Formula, Symmetry, Functional, Result
GaO, Imm2, PET-OMAD-S (machine-learned potential), cell volume 122.9 Å³; number of atoms in the cell 8; volume per atom 15.36 Å³
tetragonal IrPt4, I4/m, LDA, unit cell volume (10 atoms) 146.6 Å³
tetragonal MoNbTa2W2, I4mm, MACE-MPA-0 (machine-learned potential), cell volume V 408.6 Å³; number of formula units Z 4; volume per atom 17.03 Å³
hexagonal NiSi3Zr2, P6_3/mmc, r²SCAN, unit cell volume 175.1 Å³; number of formula units Z 2; volume per atom 14.59 Å³
hexagonal PdPt, P-6m2, EAM (force field), conventional cell volume 29.76 Å³; number of atoms in the cell 2; volume per atom 14.88 Å³
WRuP2, Pmn21, PET-MAD-S 1.6 (machine-learned potential), volume of the unit cell 111.6 Å³; number of formula units Z 2
orthorhombic O4SiSn, Imm2, rigid-ion Morse (force field), conventional cell volume 559.2 Å³; number of formula units Z 4
hexagonal Bi2RuSc3Zr3, P-62m, r²SCAN, unit cell volume 201.9 Å³; number of formula units Z 1; volume per atom 22.43 Å³